Task: estimate the r²SCAN result for monoclinic HfB2O5 (P21/c).
Answer: formation energy -3.04 eV/atom

Q: What does PBEsol+D3(BJ) give for orthorhombic In3Al2P4As (Imm2) (remark: doubtful: it includes the strain energy of another functional's geometry)?
A: The formation energy is -0.26 eV/atom.

Task: estimate the rev-vdW-DF2 result for ZrMoN2 (P-6).
Answer: formation energy -1.21 eV/atom

Task: estimate the HSE06 result for Ca2VO4 (Pbca).
Answer: formation energy -2.93 eV/atom

Task: estimate the r²SCAN result for orthorhombic Zr2NbRu3 (Cmmm).
Answer: formation energy -0.55 eV/atom

Task: estimate the r²SCAN result for trigonal NaTcF6 (P312).
Answer: formation energy -2.55 eV/atom

Q: What does r²SCAN give for tetragonal Ta4Nb3Rh (P4/mmm)?
A: The formation energy is -0.15 eV/atom.

Q: What does r²SCAN give for orthorhombic Zr2Ti2Hg (Cmmm)?
A: The formation energy is -0.04 eV/atom.

Task: estimate the OFR2 result for hexagonal ScTi5 (P-62m).
Answer: formation energy 0.03 eV/atom

Task: estimate the r2SCAN+U result for AgMn(SO4)2 (C2/m).
Answer: formation energy -1.50 eV/atom

Q: What does BEEF-vdW give for tetragonal RhIn2 (I4/mcm)?
A: The formation energy is -0.31 eV/atom.

Q: What does LDA give for rhombohedral Cd2Mg5O7 (R3m) (remark: doubtful: it includes the strain energy of another functional's geometry)?
A: The formation energy is -2.42 eV/atom.